Calculated properties

MACE-MPA-0 (machine-learned potential) gives Ba2Au3Bi3O8 (R32) a unit cell volume (hexagonal axes, 48 atoms) of 853.8 Å³.
HSE06+D3 predicts that BiInTeSe2 (P3m1) has a cell volume (5 atoms) of 136.8 Å³ and a volume per atom of 27.37 Å³.
r2SCAN meta-GGA predicts that Ca2Y4Zn3 (I4/mmm) has a unit-cell volume (18 atoms) of 503.3 Å³ and a volume per atom of 27.96 Å³.
r2SCAN+U gives CaTiP2O6 (P1) a unit cell volume (Z = 2) of 270.0 Å³.
r2SCAN meta-GGA predicts that CsInGa2 (Imm2) has a unit cell volume of 703.4 Å³ and a number of atoms in the cell of 24.
rVV10 gives C6H11F6N2P (P21/c) (remark: doubtful: two programs disagree under rVV10) a volume of the unit cell of 971.7 Å³ and a number of atoms in the cell of 104.
r2SCAN+rVV10 predicts that ZrBr4 (C2/c) has a volume of the conventional unit cell of 642.0 Å³ and a number of formula units Z of 4.
r2SCAN+D4 gives Ne (Fm-3m) a cell volume of 69.40 Å³ and a number of atoms in the cell of 4.
GFN1-xTB (tight binding) predicts that InGa2N3 (Cmc2_1) has a cell volume of 340.0 Å³ and a number of formula units Z of 4.
vdW-DF3-opt1 predicts that HfZrS2Te2 (P-3m1) has a conventional cell volume (6 atoms) of 152.6 Å³.
vdW-DF2 predicts that eta′-Cu6Sn5 has a cell volume (Z = 4) of 924.9 Å³ and a volume per atom of 21.02 Å³.
Stillinger-Weber (force field) gives Zn5Se2S2Te (Imm2) a volume of the conventional unit cell of 456.8 Å³, a number of formula units Z of 2 and a volume per atom of 22.84 Å³.
DFT (PBEsol) gives Co2FeAl (Cmmm) a unit-cell volume (8 atoms) of 89.08 Å³.
PET-OMat-S (machine-learned potential) gives ScVNO (P4/mmm) a unit cell volume of 44.21 Å³ and a number of atoms in the cell of 4.
r2SCAN+rVV10 gives C7H6BNO3 (P21/c) a unit cell volume of 672.5 Å³ and a number of atoms in the cell of 72.
DFT (PBEsol) gives cubic Li3Bi a conventional cell volume of 293.5 Å³ and a number of formula units Z of 4.
SevenNet-0 (machine-learned potential) predicts that Mg5In (Amm2) has a cell volume of 278.3 Å³, a number of atoms in the cell of 12 and a volume per atom of 23.19 Å³.
DFT (PBEsol) gives monoclinic WO3 (P21/c) a unit-cell volume (32 atoms) of 438.7 Å³ and a volume per atom of 13.71 Å³.
DFT (PBEsol) gives Pb5Se2S2Te (Immm) a unit cell volume of 566.6 Å³ and a number of atoms in the cell of 20.
revPBE predicts that Ta3Mo2C5 (Immm) has a volume of the unit cell (20 atoms) of 220.2 Å³ and a volume per atom of 11.01 Å³.
SOGGA predicts that SrNiP6 (C2/m) has a unit cell volume of 295.3 Å³ and a number of atoms in the cell of 16.
GFN1-xTB (tight binding) predicts that Ga3BP4 (Amm2) has a cell volume V of 318.4 Å³, a number of formula units Z of 2 and a volume per atom of 19.90 Å³.
r2SCAN meta-GGA predicts that stannite-type Cu2CdSnTe4 has a unit cell volume of 483.9 Å³ and a number of atoms in the cell of 16.
rVV10 predicts that TaSn2S4Se2 (C2/m) has a volume of the conventional unit cell (Z = 2) of 435.4 Å³.
HISS predicts that ScSbCr2O6 (R3) (remark: not the ground state) has a volume of the unit cell (hexagonal axes, Z = 3) of 330.0 Å³.
DFT (PBEsol) predicts that Ti4AlAg3 (I4/mmm) has a unit cell volume of 258.9 Å³ and a number of atoms in the cell of 16.
r2SCAN meta-GGA gives In4SiS4 (Cc) a conventional cell volume (Z = 4) of 933.4 Å³ and a volume per atom of 25.93 Å³.
r2SCAN meta-GGA predicts that SrHfO3 (R-3) has a unit cell volume (hexagonal axes, Z = 6) of 443.7 Å³.
r2SCAN+rVV10 predicts that Ba2AsBr (R-3m) has a cell volume V (hexagonal axes, Z = 3) of 456.6 Å³.
r2SCAN+rVV10 gives KTlAg2I4 (I222) a unit-cell volume of 592.0 Å³ and a number of formula units Z of 2.
DFT (PBEsol) gives Li6YLuAs4 (C2/m) a cell volume V (Z = 2) of 400.1 Å³.
MEAM (force field) gives L12 FePt3 (Pm-3m) (remark: not the ground state) a cell volume of 56.80 Å³ and a number of formula units Z of 1.